{"formula": "Cu3Ni4NbO12", "sg": "No. 8", "xc": "r2SCAN+U", "energy above hull [meV/atom]": 153, "states at Fermi level [per eV per atom]": 0.18, "unenhanced Sommerfeld coefficient [mJ/(mol K²)]": 8.6, "density [g/cm³]": 6.32}